Simulation summary

compound; symmetry; system; functional; enthalpy of dissolution per Hg atom [eV]; enthalpy of dissolution per Hg atom at saturation [eV]; misfit volume of Hg [Å³]
FeCo7; Fm-3m; dilute Hg solute; r²SCAN; 1.89; 1.89; 8.6